Calculated properties

GaAlSb₂ in No. 25 / HSE06 / calculated energy gap 1.27 eV
NiAs-type TiSe, ε_biax = +2% in the (112̄0) plane / HISS / calculated energy gap 0.00 eV